Calculated properties

DFT (r2SCAN) predicts that W4B3 [C2/m] has a total magnetic moment of 0.00 μB per formula unit.
PBE+U predicts that alpha-ferrous sulphate (remark: other calculations of this phase find no net moment) has a total magnetic moment of 4.00 μB per formula unit.